Simulation summary

* Al1 B1 In1 P3 (No. 8): DFT (r2SCAN) volume of the conventional unit cell 223.4 Å³, number of atoms in the cell 12, volume per atom 18.61 Å³